Calculated properties

[r2SCAN] orthorhombic Ba₂CaOsN₄ (Pmmn): unit-cell volume = 304.3 Å³, number of atoms in the cell = 16
[PBE] hexagonal Pd₆Ge₂Si (P6̄2c): unit cell volume (Z = 2) = 272.4 Å³
[r2SCAN] hexagonal TiP (titanium phosphide) (P6₃/mmc): cell volume (Z = 2) = 63.36 Å³, volume per atom = 15.84 Å³
[r2SCAN] monoclinic Li₃ErSc₂Se₆ (C2/m): cell volume V (24 atoms) = 511.4 Å³, volume per atom = 21.31 Å³
[r2SCAN+rVV10] orthorhombic CsCdUTe₃ (Cmcm): unit cell volume (24 atoms) = 922.6 Å³, volume per atom = 38.44 Å³
[r2SCAN+D3(BJ)] C26H8I2F14N2O4 (P-1): unit-cell volume = 657.0 Å³, number of atoms in the cell = 56
[r2SCAN] monoclinic Ca₂HoMoO₆ (P2₁/c): conventional cell volume = 256.2 Å³, number of atoms in the cell = 20
[r2SCAN] rhombohedral Li₅Ti₃S₈ (R3̄m): unit cell volume (hexagonal axes) = 776.2 Å³, number of atoms in the cell = 48, volume per atom = 16.17 Å³